Simulation summary

- In3GaP4 in P-43m, cubic, temperature: 600 K: DFT-r2SCAN lattice thermal conductivity 19 W/(m K), isotopically pure lattice thermal conductivity 19 W/(m K), lattice thermal conductivity in 100 nm grains 7.3 W/(m K), lattice thermal diffusivity 11 mm²/s, isochoric heat capacity 1.66 MJ/(m³ K), heat capacity weighted anharmonic linewidth percent of frequency 0.79
- CsNa2Be6(BO3)5 in C2, monoclinic, temperature: 300 K: DFT-r2SCAN lattice thermal conductivity (b) 1.8 W/(m K), lattice thermal conductivity (c) 1.7 W/(m K)
- Rh2O3(II), temperature: 300 K: DFT-r2SCAN lattice thermal conductivity 49 W/(m K), isotopically pure lattice thermal conductivity 49 W/(m K), lattice thermal conductivity in 100 nm grains 22 W/(m K), lattice thermal diffusivity 17 mm²/s, isochoric heat capacity 2.92 MJ/(m³ K), heat capacity weighted anharmonic linewidth percent of frequency 0.39
- CaSn2O5 in P-1, triclinic, temperature: 600 K: DFT-r2SCAN lattice thermal conductivity 2.0 W/(m K), isotopically pure lattice thermal conductivity 2.0 W/(m K), lattice thermal conductivity in 100 nm grains 1.8 W/(m K), lattice thermal diffusivity 0.69 mm²/s, isochoric heat capacity 2.93 MJ/(m³ K), heat capacity weighted anharmonic linewidth percent of frequency 6.7
- chalcopyrite AgInS2, temperature: 300 K: DFT-r2SCAN lattice thermal conductivity (a) 0.93 W/(m K), lattice thermal conductivity (b) 0.93 W/(m K), lattice thermal conductivity (c) 0.99 W/(m K)
- Mn11Pd21 in P4/mmm, tetragonal, temperature: 300 K: DFT-r2SCAN (remark: metallic, and in good metals electrons carry most of the heat; the lattice part leaves out scattering by electrons, so may be too high) lattice thermal conductivity (a) 3.8 W/(m K), lattice thermal conductivity (b) 3.8 W/(m K), lattice thermal conductivity (c) 4.7 W/(m K)
- ZnBeS2 in Pmn2_1, orthorhombic, temperature: 300 K: DFT-r2SCAN lattice thermal conductivity 20 W/(m K), isotopically pure lattice thermal conductivity 21 W/(m K), lattice thermal conductivity in 100 nm grains 7.6 W/(m K), lattice thermal diffusivity 9.9 mm²/s, isochoric heat capacity 2.02 MJ/(m³ K), heat capacity weighted anharmonic linewidth percent of frequency 0.74
- In2CrVO6 in R3, rhombohedral, temperature: 600 K: r²SCAN+U lattice thermal conductivity 4.9 W/(m K), isotopically pure lattice thermal conductivity 4.9 W/(m K), lattice thermal conductivity in 100 nm grains 3.6 W/(m K), lattice thermal diffusivity 1.4 mm²/s, isochoric heat capacity 3.45 MJ/(m³ K), heat capacity weighted anharmonic linewidth percent of frequency 3.8
- ZnAuF5 in P-1, triclinic, temperature: 300 K: DFT-r2SCAN lattice thermal conductivity (a) 2.9 W/(m K), lattice thermal conductivity (b) 2.6 W/(m K), lattice thermal conductivity (c) 2.8 W/(m K)
- As2Te2S in P-1, at 600 K: r²SCAN+rVV10 lattice thermal conductivity (a) 0.49 W/(m K), lattice thermal conductivity (b) 0.60 W/(m K), lattice thermal conductivity (c) 0.41 W/(m K)
- orthorhombic PdS2, temperature: 300 K: r²SCAN+rVV10 lattice thermal conductivity (a) 30 W/(m K), lattice thermal conductivity (b) 34 W/(m K), lattice thermal conductivity (c) 3.0 W/(m K)
- Nb2O5 in P21/m, at 300 K: r²SCAN+rVV10 lattice thermal conductivity 6.2 W/(m K), isotopically pure lattice thermal conductivity 6.2 W/(m K), lattice thermal conductivity in 100 nm grains 4.7 W/(m K), lattice thermal diffusivity 2.5 mm²/s, isochoric heat capacity 2.49 MJ/(m³ K), heat capacity weighted anharmonic linewidth percent of frequency 2.1 [lab value: Nb2O5 (amorphous): thermal conductivity 1.1 W/(m K) (film, 298 K, after heating to 500 C, picosecond thermoreflectance)]